* Ni₆RuGa [Fmmm]: r2SCAN ruthenium electric field gradient (V_zz) 2.55 ×10²¹ V/m², EFG asymmetry (Ru) 0.61, magnitude of C_Q(Ru) 28.3 MHz, highest Ru NQR frequency 7.99 MHz, gallium electric field gradient (V_zz) -4.99 ×10²¹ V/m², EFG asymmetry (Ga) 0.45
* Hf₂ZrS₂Se₄ [C2/m]: LDA calculated band gap 0.43 eV